Crystal	Symmetry	Functional	DMFT-calculated specific electrical resistance at 600 K [μΩ cm]	Paramagnetic DMFT Seebeck coefficient at 600 K [μV K⁻¹]
Fe5Ag4	No. 139	r2SCAN+DMFT at 600 K with a fixed double counting, paramagnetic, with an assumed rate for phonons	131	-1